Computed values

[r²SCAN with HSE06 band edges] Ag2MgSnS4 (I-4), N substitutional on S: 300 K emission peak width (FWHM) for capture of a CBM electron by the 0 charge state = 0.27 eV
[r²SCAN+rVV10] SrEuBr2F2 (P4mm): size of the Eu NMR quadrupolar coupling CQ = 109 MHz, max. NQR freq. (Eu) = 32.6 MHz, fluorine electric field gradient (Vzz) = 0.49 ×10²¹ V/m², F-site field-gradient asymmetry parameter = 0.19
[r2SCAN] Pd2CuAg (P4/mmm): formation energy per atom = -0.09 eV atom⁻¹
[HSE06] IrRhNiAl3 (P3m1), Zn substitutional on Al (next to 3 Ir, 2 Ni and 3 Rh), 1 out of 18: near-Fermi-level density of states (DOS, window half-width ≈ 0.4 eV) = 0.380 states/eV per atom